DFT results

Task: estimate the DFT (r2SCAN) result for Mn₂NbTe₄ in #12.
Answer: average Mn-site bond length (9 nearest neighbors) 3.074 angstrom